DFT results

CaCN2 (R-3m) by DFT (PBE) => unit-cell volume (hexagonal axes, Z = 3) 178.4 Å³
Bi2MgZrO6 (R3) by DFT (r2SCAN) => cell volume V (hexagonal axes) 410.7 Å³, number of atoms in the cell 30